DFT results

r2SCAN run on Cu₃CoMg₂ [No. 215] (remark: the magnetic order is undecided) finished: magnetic moment = 0.00 μB/formula unit
r2SCAN+D4 run on NbThSe₂Br₆ [No. 12] finished: total spin moment = 0.00 μB per formula unit
r2SCAN+rVV10 run on CuRb₃O₂ [No. 136] finished: magnetic moment = 0.00 μB per formula unit
PBEsol+SOC run on tetragonal Heusler FeRh₂Sb finished: magnetic moment per formula unit = 3.33 μB
LDA run on GaMn₂B₂ [No. 65] finished: magnetic moment per formula unit = 0.00 μB
r2SCAN run on Ba2GaSn3 [Cm] finished: total spin moment = 0.00 μB per formula unit
PBE run on TiHfNi₂O₆ [No. 146] (remark: another spin order may be lower) finished: net moment per formula unit = 4.0 μB
r2SCAN run on LaCu3Ni4O12 [Im-3] finished: net magnetic moment = 4.0 μB/formula unit
HSE06+D3 run on wurtzite InP [P63mc] finished: net magnetic moment = 0.00 μB/formula unit
r2SCAN run on V₂₄ZnSr₁₁O₇₂ [No. 6] finished: magnetic moment = 0.00 μB/formula unit
HSE06 run on Ni₂PtCo [No. 123] (remark: doubtful: it relaxed to a cell whose proportions differ from the given one's by over 8%) finished: total spin moment per formula unit = 4.38 μB
SCAN run on Mn₂Sr₃O₈ [No. 166] (remark: other calculations of this phase find no net moment) finished: net magnetic moment = 4.00 μB per formula unit
r2SCAN run on RuLuCa₂O₆ [No. 14] finished: total spin moment per formula unit = 0.00 μB
r2SCAN+rVV10 run on Rh₃Mn₄Te₄ [No. 38] finished: total magnetic moment = 17.15 μB/formula unit
PBEsol run on La2InSb4 [P-4m2] finished: net moment = 0.00 μB/formula unit
r2SCAN run on InZnNiMn₃ [No. 156] finished: net magnetisation = 12.53 μB per formula unit
r2SCAN run on Ti₃Mn₃MgCuO₁₂ [No. 1] (remark: the magnetic order is undecided) finished: magnetic moment = 0.00 μB/formula unit
PBE+U run on V₄Rb₂O₇ [No. 162] (remark: another spin order may be lower) finished: magnetic moment = 8.00 μB/formula unit
r2SCAN+rVV10 run on In₄Cd₅Ag₂Se₁₂ [No. 4] finished: magnetic moment per formula unit = 0.00 μB
r2SCAN run on C15 CaPt2 [Fd-3m] finished: magnetic moment = 0.00 μB per formula unit
r2SCAN+rVV10 run on VSi2O6 [C2/m] (remark: the magnetic order is undecided) finished: total magnetic moment = 1.00 μB per formula unit
PBE run on Ca2MnZn2Ga9 [C222] (remark: another spin order may be lower) finished: net magnetic moment = 3.40 μB per formula unit
r2SCAN+U+rVV10 run on VSnF₈ [No. 53] finished: magnetic moment = 0.00 μB/formula unit
r2SCAN+rVV10 run on B₃AsO₆ [No. 19] finished: magnetic moment = 0.00 μB per formula unit